Calculations on TiAl (001)/triclinic HfZrO4 (101) [baddeleyite (-101)] with r²SCAN+rVV10 (remark: this method failed a lab check: work of separation) yield a work of separation of 2.38 J/m².
Calculations on AgPdSe2 (R-3m) with DFT-r2SCAN yield a resistivity times mean free path along worst axis of 18.0 ×10⁻¹⁶ Ω m².
With DFT-HSE06, we obtain for F on O's site next to Mg on Zr's site in monoclinic ZrO2 (P21/c) (remark: the host may rearrange around F_O–Mg_Zr(+1)) a binding energy (positive if they attract) (F_O(+1) + Mg_Zr(0) → F_O–Mg_Zr(+1)) of 0.47 eV.
Calculations on TiN (100)/SrBi2O4 (100) with r²SCAN+rVV10 (remark: this method failed a lab check: work of separation) yield a work of separation of 0.508 J/m².
Calculations on Ta3NbSe2 (P4mm) with r²SCAN+rVV10 yield a nearest neighbours (Nb–Se) of 2.65 Å, a nearest neighbours (Ta–Se) of 2.67 Å and a nearest neighbours (Ta–Ta) of 2.83 Å.
With DFT-r2SCAN, we obtain for ScRuIrSi2 (I-4m2) a field gradient Vzz (Sc) of -2.94 ×10²¹ V/m², a field gradient's asymmetry (Sc) of 0.00, a quadrupole coupling size (Sc) of 15.6 MHz, a highest NQR line (Sc) of 3.35 MHz and a field gradient's asymmetry (Ru) of 0.00.
Calculations on the (010) surface of La2Ti2O7 (Cmc21) (ending in O over LaO, from the bulk band edges) with DFT-HSE06 yield a surface electron affinity of 3.0 eV.
Calculations on NaLaEuH6 (P3) with DFT-HSE06 yield a calculated band gap of 1.8 eV.